Computed values

crystal; symmetry; functional; result
Ti3Mn2Rh; P4/mmm; r2SCAN; "ρλ product along the least favorable axis 24.5 ×10⁻¹⁶ Ω m²; current spin polarisation P -19 %"
La6MgCu2; Immm; r2SCAN; ρλ product along the least favorable axis 32.7 ×10⁻¹⁶ Ω m²
NbCoB₃; Cmcm; r2SCAN; ρλ product along the least favorable axis 23.4 ×10⁻¹⁶ Ω m²
CoNi2; I4/mmm; r2SCAN; "ρλ product along the least favorable axis 9.37 ×10⁻¹⁶ Ω m²; current spin polarisation P 45 %"
La₅RhSn₂; Pbam; r2SCAN; ρλ product along the least favorable axis 50.7 ×10⁻¹⁶ Ω m²
Y7AlS5; Cmcm; r2SCAN; ρλ product along the least favorable axis 40.4 ×10⁻¹⁶ Ω m²
ZrTi₂Co₉; R3̄m; r2SCAN; "ρλ product along the least favorable axis 15.1 ×10⁻¹⁶ Ω m²; current spin polarisation P 41 %"
Ca₂Pd₆Bi; C2/m; r2SCAN; ρλ product along the least favorable axis 21.3 ×10⁻¹⁶ Ω m²
SrYZn₂; P4/mmm; r2SCAN; ρλ product along the least favorable axis 21.0 ×10⁻¹⁶ Ω m²
CaAg₁₀Zn₂; Fmmm; r2SCAN; ρλ product along the least favorable axis 14.1 ×10⁻¹⁶ Ω m²
Lu₂Co₂Al; Immm; r2SCAN; ρλ product along the least favorable axis 25.5 ×10⁻¹⁶ Ω m²
CuAuSi₂; P2/m; r2SCAN; ρλ product along the least favorable axis 34.1 ×10⁻¹⁶ Ω m²
Ta₆CrRu₃; P2₁/m; r2SCAN; ρλ product along the least favorable axis 25.2 ×10⁻¹⁶ Ω m²
Ru₂Rh₅Pt₅; C2/m; r2SCAN; ρλ product along the least favorable axis 8.63 ×10⁻¹⁶ Ω m²
Y₇AuSe₅; Cmcm; r2SCAN+rVV10; ρλ product along the least favorable axis 38.4 ×10⁻¹⁶ Ω m²
Eu₄PdPt₃; Pmm2; r2SCAN; "ρλ product along the least favorable axis 45.8 ×10⁻¹⁶ Ω m²; current spin polarisation P -47 %"
Pd₈BiP₂; C2/m; r2SCAN; ρλ product along the least favorable axis 22.6 ×10⁻¹⁶ Ω m²
Ca2Pt4ZnAl3; P-4m2; r2SCAN; ρλ product along the least favorable axis 24.2 ×10⁻¹⁶ Ω m²
MgGa₅; P6̄2m; r2SCAN; ρλ product along the least favorable axis 7.08 ×10⁻¹⁶ Ω m²
MnCo₅Al₄; P4/mmm; r2SCAN; "ρλ product along the least favorable axis 38.1 ×10⁻¹⁶ Ω m²; current spin polarisation P 10 %"
YScAg₂; P4/mmm; r2SCAN; ρλ product along the least favorable axis 15.7 ×10⁻¹⁶ Ω m²
Mg₁₁Pt₄In₉; Cmmm; r2SCAN; ρλ product along the least favorable axis 19.4 ×10⁻¹⁶ Ω m²
Ca₂LaAu₆; P6/mmm; r2SCAN; ρλ product along the least favorable axis 20.4 ×10⁻¹⁶ Ω m²
CaNi₄In₂; I4/mcm; r2SCAN; ρλ product along the least favorable axis 23.4 ×10⁻¹⁶ Ω m²